First-principles data

| Crystal | Space group | System | Theory | Remark | Result |
|---|---|---|---|---|---|
| Ag<sub>2</sub>HgSiTe<sub>2</sub>Se<sub>2</sub>(100) surface | C2, monoclinic | Ag termination above Te | r2SCAN+rVV10 | - | half the trace of the surface stress tensor (tensile positive) 0.2 N/m |
| Y<sub>2</sub>ZrC<sub>2</sub>N | C2/m, monoclinic | - | LDA | doubtful: it includes the strain energy of another functional's geometry | E<sub>f</sub> -0.91 eV/atom |
| germanium/Si<sub>0.40625</sub>Ge<sub>0.59375</sub>, pseudomorphic on Ge(001) | - | - | HSE06+SOC | - | ΔE<sub>c</sub> (Si<sub>0.40625</sub>Ge<sub>0.59375</sub> relative to Ge) -0.243 eV; ΔE<sub>v</sub> (Ge relative to Si<sub>0.40625</sub>Ge<sub>0.59375</sub>) 0.238 eV; calculated energy gap of Ge 0.716 eV; calculated energy gap of Si<sub>0.40625</sub>Ge<sub>0.59375</sub> 0.710 eV |
| CsLaNiBr6 | P312 | - | HSE06 | - | calculated band gap 3.91 eV |
| RbKNaSb | F-43m | - | r2SCAN | - | m<sub>e</sub>* 0.14 m_0 |
| Bi<sub>3</sub>In<sub>3</sub>S<sub>8</sub>(0001) surface | R-3m, rhombohedral | - | r2SCAN+rVV10 | - | surface energy σ 0.25 J/m^2 |
| CsKRhF6 | P312 | - | r2SCAN | - | ΔE<sub>hull</sub> 54 meV per atom; cohesive energy 3.77 eV/atom; mass per unit volume 3.25 g/cm^3 |
| CsAuMnTe<sub>2</sub> | Cmme, orthorhombic | - | PBEsol | not the ground state | bulk modulus B<sub>0</sub> 18 GPa |
| Ca<sub>2</sub>Pt<sub>4</sub>Ge<sub>3</sub>Sb | P-4m2, tetragonal | - | r2SCAN | - | Bader volume averaged over Ca sites 13.9 Å³; Bader volume averaged over Pt sites 24.7 Å³; Bader volume averaged over Ge sites 16.6 Å³; Bader volume averaged over Sb sites 21.2 Å³ |
| Nb<sub>5</sub>Ga<sub>2</sub>Al | I4/mcm, tetragonal | - | r2SCAN | - | orbital-resolved DOS at E<sub>F</sub> for Nb 4d (eV⁻¹ per Nb atom) 0.75; orbital-resolved DOS at E<sub>F</sub> for Ga 4s (eV⁻¹ per Ga atom) 0.017; orbital-resolved DOS at E<sub>F</sub> for Ga 4p (eV⁻¹ per Ga atom) 0.18; orbital-resolved DOS at E<sub>F</sub> for Al 3p (eV⁻¹ per Al atom) 0.19 |
| Ti<sub>2</sub>Ru<sub>3</sub>As<sub>2</sub> | R3m, rhombohedral | O dopant on an As site, Wyckoff site 3a, x = 0, y = 0, z = 0.25 | r2SCAN with HSE06 band edges | further charges may be stable | (0/-) thermodynamic transition level above the valence band edge 0.00 eV; (0/-) thermodynamic transition level below the conduction band edge 0.89 eV; (-/3-) thermodynamic transition level above the valence band edge 0.17 eV; (-/3-) thermodynamic transition level below the conduction band edge 0.72 eV |
| 2H-silver aluminate | - | Mg dopant on an Al site, Δμ from equilibrium with the host's decomposition products | r2SCAN with HSE06 band edges | further charges may be stable | energy of formation for net charge -1 with the electron chemical potential at the VBM 2.08 eV |
| I4/m Hf5Te4(100) on P4/mbm Hf3Si2(100) | - | - | r2SCAN+rVV10 | - | work of separation (WoS) 2.26 J/m^2; shortest interatomic distance across the interface 2.58 Å; junction contact potential -0.0441 eV |
| AuAgCu<sub>2</sub>(110) surface | Pmmm, orthorhombic | 8.8 Å thick layer | HSE06 | - | workfunction 4.76 eV |
| NbMo(110) surface | Pm-3m, cubic | 13.6 Å thick layer | r2SCAN | - | surface energy σ 2.75 J/m^2 |
| palladium (111)–corundum-type indium oxide (11−20) interface | - | - | r2SCAN+rVV10 | - | metal–substrate distance 1.93 Å |
| Fe2Pd8Bi | C2/m | - | r2SCAN | - | E<sub>f</sub> -0.17 eV/atom |
| selenium disulfide | C2, monoclinic | - | r2SCAN+rVV10 | - | bulk modulus B<sub>0</sub> 16 GPa |
| CdZn<sub>4</sub>SSe<sub>4</sub> | I-4m2, tetragonal | - | PBEsol | - | cell length a 3.999 Å; lattice parameter c 28.51 Å; mass per unit volume 5.258 g/cm^3; mean nearest-neighbour distance 2.432 Å |
| Cs<sub>3</sub>Pb<sub>2</sub>I<sub>4</sub>Cl<sub>3</sub> | Imm2, orthorhombic | - | r2SCAN+rVV10 | - | volume per atom 44.9 A^3/atom |
| CaHfS3 | Pnma | - | r2SCAN | - | electron DOS mass m<sub>de</sub> 0.67 m_0; N<sub>C</sub> (300 K) 1.4e+19 per cm³; E<sub>CB2</sub> − E<sub>CB1</sub> 0.00 eV; m<sub>h</sub> 0.52 m_0; hole DOS mass m<sub>dh</sub> 0.58 m_0; valence band effective density of states N<sub>v</sub> at 300 K 1.1e+19 per cm³ |
| CuNi4Se5 | Pmma | - | r2SCAN+rVV10 | - | E<sub>f</sub> -0.29 eV/atom |
| ZrSi<sub>2</sub>O<sub>6</sub> | C2/c, monoclinic | partner: Zn(0001), face: (1 1 0) | r2SCAN | - | r2SCAN work of adhesion to Zn(0001) 0.30 J/m^2; ratio of work of adhesion to work of cohesion for the interface with Zn(0001) (DFT-r2SCAN) 0.38; r²SCAN-calculated excess energy per unit area of the interface with Zn(0001) 1.05 J/m^2 |
| CrSiAsO | Pmc2<sub>1</sub>, orthorhombic | at a temperature of 600 K | r2SCAN | - | lattice component of thermal conductivity (κ<sub>l</sub>) 1.4 W m-1 K-1; lattice thermal conductivity without isotope scattering 1.4 W m-1 K-1; lattice thermal conductivity including grain-boundary scattering (100 nm grains) 1.2 W m-1 K-1; thermal diffusivity of the lattice 0.55 mm²/s; C<sub>V</sub>/V 2.45 MJ/(m³ K); anharmonic phonon linewidth as a percentage of phonon frequency (weighted by heat capacity) 5.3 |
| AgSn<sub>4</sub> | Ccce, orthorhombic | - | SevenNet-0 (machine-learned potential) | - | bulk modulus B<sub>0</sub> 44 GPa |
| CsCl-type LaTl | Pm-3m | - | r2SCAN | - | T<sub>c</sub> (μ* = 0.10) 0.23 K; T<sub>c</sub> (μ* = 0.16) 0.00 K |
| Ca<sub>5</sub>Al<sub>2</sub>P<sub>6</sub> | Pbam, orthorhombic | H interstitial, optimal growth conditions for forming the defect | r2SCAN with HSE06 band edges | further charges may be stable | defect formation energy with E<sub>F</sub> halfway between the VBM and CBM 1.40 eV |
| Te<sub>4</sub>As<sub>3</sub>PI<sub>4</sub> | P3m1, trigonal | uniaxial ε_[1-100] = +2.4%, ε<sub>⊥</sub> = 0 | rVV10 | - | E<sub>strain</sub> 3.629 meV per atom; σ (uniaxial, tension positive) 1.454 GPa |
| YAlTeO<sub>6</sub> | P-31c, trigonal | - | r2SCAN | - | electron DOS mass m<sub>de</sub> 0.60 m_0; N<sub>C</sub> (300 K) 1.2e+19 per cm³; E<sub>CB2</sub> − E<sub>CB1</sub> 0.51 eV; m<sub>h</sub> 4.1 m_0; hole DOS mass m<sub>dh</sub> 13 m_0; valence band effective density of states N<sub>v</sub> at 300 K 1.2e+21 per cm³ |
| BaCa<sub>3</sub>O<sub>4</sub> | Cmmm, orthorhombic | under an applied pressure of 3 GPa | r2SCAN-L | - | volume per atom 15.2 A^3/atom |
| Pm-3m YPd3(100) on I4/m Nb5Te4(110) | - | - | r2SCAN+rVV10 | - | work of separation (WoS) 1.86 J/m^2; shortest interatomic distance across the interface 2.49 Å; junction contact potential 0.88 eV |
| LiLuTi<sub>2</sub>O<sub>6</sub> | Pmc2<sub>1</sub>, orthorhombic | - | HSE06 | - | calculated smallest direct gap 5.02 eV |